Computed values

Crystal & Space group & System & Functional & Remark & Result \\
\hline
monoclinic lanthanum zinc titanate & P21/c, no. 14 & zinc on the lanthanum site & r²SCAN with HSE06 band edges & - & charge-state transition level (-/+) under the CBM 4.13 eV \\
rutile tin dioxide & - & aluminum interstitial & DD-RSH-CAM & further charges may be stable & charge-state transition level (2+/3+) under the CBM 0.22 eV; charge-state transition level (+/2+) under the CBM 0.10 eV; donor ionization energy (0/+) 0.03 eV \\
double perovskite MgO6Sr2U & - & magnesium monovacancy & r²SCAN with HSE06 band edges & further charges may be stable & charge-state transition level (+/2+) under the CBM 3.29 eV; charge-state transition level (-/+) referenced to the VBM 0.95 eV; charge-state transition level (-/+) under the CBM 3.08 eV; charge-state transition level (2-/-) referenced to the VBM 1.11 eV; charge-state transition level (2-/-) under the CBM 2.92 eV \\
scheelite LuNbO4 & I41/a & Lu vacancy & hybrid DFT (HSE06) & further charges may be stable & charge-state transition level (2+/3+) under the CBM 4.65 eV; charge-state transition level (+/2+) under the CBM 4.11 eV; charge-state transition level (-/+) referenced to the VBM 1.34 eV; charge-state transition level (-/+) under the CBM 4.01 eV \\
Zn3InGaO6 & R3m & In vacancy & hybrid DFT (HSE06) & further charges may be stable & charge-state transition level (+/2+) under the CBM 2.62 eV; donor ionization energy (0/+) 2.16 eV; charge-state transition level (2-/0) referenced to the VBM 1.42 eV; charge-state transition level (2-/0) under the CBM 1.38 eV \\
beta-lithium phosphate & Pmn21, no. 31 & copper dopant on a lithium site, 2a site at (0, 0.16, 0) & r²SCAN with HSE06 band edges & further charges may be stable & charge-state transition level (+/2+) under the CBM 7.87 eV; charge-state transition level (0/+) referenced to the VBM 2.58 eV; donor ionization energy (0/+) 5.43 eV; charge-state transition level (2-/0) referenced to the VBM 7.31 eV; charge-state transition level (2-/0) under the CBM 0.70 eV \\
Sr3Al3Ge2SbO14 & P321 & N on O's site, site 6g at 0.16 0.7 0.33 & r²SCAN with HSE06 band edges & - & charge-state transition level (2+/3+) under the CBM 5.29 eV; charge-state transition level (+/2+) referenced to the VBM 1.23 eV; charge-state transition level (+/2+) under the CBM 4.24 eV; charge-state transition level (0/+) referenced to the VBM 1.32 eV; donor ionization energy (0/+) 4.15 eV \\
tetragonal dysprosium niobate & I41/a, no. 88 & dysprosium on the niobium site & r²SCAN with HSE06 band edges & 4f levels left out & charge-state transition level (3+/4+) under the CBM 5.31 eV; charge-state transition level (2+/3+) referenced to the VBM 0.53 eV; charge-state transition level (2+/3+) under the CBM 4.93 eV; charge-state transition level (-/2+) referenced to the VBM 1.10 eV; charge-state transition level (-/2+) under the CBM 4.36 eV \\
hexagonal calcium zinc oxysulfide & P63mc, no. 186 & vanadium dopant on a zinc site & r²SCAN with HSE06 band edges & further charges may be stable & charge-state transition level (2+/3+) under the CBM 3.99 eV; charge-state transition level (+/2+) referenced to the VBM 0.75 eV; charge-state transition level (+/2+) under the CBM 3.30 eV; charge-state transition level (0/+) referenced to the VBM 2.64 eV; donor ionization energy (0/+) 1.40 eV \\
orthorhombic GeO8Ti3 & C222, no. 21 & native titanium interstitial & r²SCAN with HSE06 band edges & further charges may be stable & charge-state transition level (3+/4+) under the CBM 0.82 eV \\